With r²SCAN+rVV10, we obtain for a Zr3GeO8 (101)/Ag (111) stack (remark: this method missed its lab check) a static relative permittivity of the film normal to the interface of 26.5.

With r²SCAN+rVV10, we obtain for a cubic LaAlO3 (110)/TiAl (110) stack (remark: this method missed its lab check) a static relative permittivity of the film normal to the interface of 29.9.